{"compound": "tetragonal CdBeSe₂", "space_group": "I4̄2d", "method": "DD-RSH-CAM", "calculated lowest direct band-gap energy E_dir [eV]": 3.105}